First-principles data

We ran PBEsol on La4Y4SnGe3S2 [Amm2] and found that its atomic volume is 28.2 Å^3/atom.